Q: What does DFT (r2SCAN) give for Ba3SrZn2W2O12 (R3m)?
A: The refractive index n⊥ for polarisation normal to c is 2.126 and the refractive index for light polarized along the c axis is 2.125.

Task: estimate the r2SCAN and r2SCAN+rVV10 result for Mg5Te4S (I-4m2).
Answer: refractive index n⊥ for polarisation normal to c 2.194 and refractive index for light polarized along the c axis 2.208

Q: What does r2SCAN and r2SCAN+rVV10 give for CdZn4Te4Se (Imm2)?
A: The index of refraction for a-polarized light is 2.752, the refractive index for light polarized along the b axis is 2.740 and the refractive index for light polarized along the c axis is 2.756.

Task: estimate the r2SCAN and r2SCAN+rVV10 result for Sb2TeS2 (R3m).
Answer: refractive index n⊥ for polarisation normal to c 4.952 and refractive index for light polarized along the c axis 3.561

Task: estimate the DFT (r2SCAN) result for La5AgSe8 (I-4).
Answer: refractive index n⊥ for polarisation normal to c 2.934 and refractive index for light polarized along the c axis 2.904

As measured, GaN (P63mc) has a refractive index of 2.35 (single crystal, in the basal plane, long-wavelength electronic limit n_inf, extrapolated) and a refractive index of 2.4 (wurtzite, along c, 298 K, average between LO phonon and gap (n infinity)).
Task: estimate the DFT (r2SCAN) result for wurtzite GaN (P63mc).
Answer: refractive index n⊥ for polarisation normal to c 2.317 and refractive index for light polarized along the c axis 2.352

As measured, Se (P3121) has a refractive index of 2.5 (hexagonal, in the basal plane, absorption-edge study) and a refractive index of 3.41 (trigonal, class 32, single crystal, at 10600 nm, along c).
Task: estimate the DFT (r2SCAN) result for gray selenium.
Answer: refractive index n⊥ for polarisation normal to c 2.990 and refractive index for light polarized along the c axis 3.765

Task: estimate the DFT (r2SCAN) result for Tm(HCO2)3 (R3m).
Answer: refractive index n⊥ for polarisation normal to c 1.730 and refractive index for light polarized along the c axis 1.717